According to r2SCAN+rVV10, C₇H₇CuINO₂ (P2₁/c) has an effective hole mass parallel to a of 1.5 m_e and an out-of-plane hole effective mass (⊥ ab) of 46 m_e. At the r²SCAN level, Sr2Bi2O2S3 (C2/m) shows a valence-band hole effective mass at an angle of 15° to the reciprocal axis a* of 0.32 m_e, a hole effective mass along b of 0.67 m_e and a hole effective mass m_h* at 15° from [001] of 1.7 m_e. According to r2SCAN+rVV10, Cd1 Cl2 I2 Rb2 (I4/mmm) has a hole effective mass m_h* in the (001) plane of 3.2 m_e and a m_h* (∥ c) of 2.9 m_e. At the r2SCAN+rVV10 level, C₇H₁₂N₂O₆ (P2₁) shows an effective hole mass parallel to a of 1.2 m_e and a hole effective mass along b of 35 m_e. At the r2SCAN+rVV10 level, ordered Cs₂.₅Na₀.₅As (P6₃/mmc) shows a hole effective mass m_h* in the (001) plane of 2.4 m_e and a m_h* (∥ c) of 6.0 m_e. According to r²SCAN, BaSnO3 (C2/c) has a m* of holes at 22° from the normal to (001) of 10 m_e, a hole effective mass along b of 12 m_e and a hole mass along an axis tilted 3° from [10−1] of 16 m_e. At the r2SCAN+rVV10 level, Hg1 K1 Sn1 Te4 Tl1 (I222) shows a hole effective mass along b of 0.46 m_e, an effective hole mass parallel to a of 1.5 m_e and a m_h* (∥ c) of 2.3 m_e. At the r2SCAN+U level, Li4CrO4 (Cmcm) shows a m_h* (∥ c) of 2.3 m_e, an effective hole mass parallel to a of 3.8 m_e and a hole effective mass along b of 13 m_e. According to r²SCAN, AcBrF2 (Cmcm) has a m_h* (∥ c) of 0.84 m_e, a hole effective mass along b of 20 m_e and an effective hole mass parallel to a of 20 m_e. At the r2SCAN+U level, Ca1 O13 P3 Ti3 (P2₁/m) shows a hole effective mass along b of 5.8 m_e and a valence-band hole effective mass at an angle of 10° to the reciprocal axis a* of 27 m_e. According to r2SCAN+rVV10, C4H4ClNOS (P21/c) has a m_h* (∥ c) of 4.5 m_e and a hole effective mass along b of 6.0 m_e. According to r²SCAN, Ca1 Mo1 O6 Sr2 (C2/m) has a hole mass along an axis tilted 12° from [10−1] of 2.1 m_e, a hole mass along an axis tilted 22° from [101] of 5.7 m_e and a hole effective mass along b of 5.7 m_e. At the r²SCAN level, N8 Na4 Np1 Pa3 (R-3m) shows a hole effective mass m_h* in the (001) plane of 4.1 m_e and a m_h* (∥ c) of 6.5 m_e. According to r²SCAN, Cu1 Hf1 In1 S1 Se2 (Cmcm) has a hole effective mass along b of 0.25 m_e, a m_h* (∥ c) of 0.42 m_e and an effective hole mass parallel to a of 1.0 m_e. According to r2SCAN+rVV10, Ag1 Br3 Na2 (Immm) has a hole effective mass along b of 0.49 m_e, an effective hole mass parallel to a of 11 m_e and a m_h* (∥ c) of 22 m_e. According to r2SCAN+rVV10, Cl3 Cs1 (R-3m) has a hole effective mass m_h* in the (001) plane of 7.3 m_e and a m_h* (∥ c) of 4.4 m_e.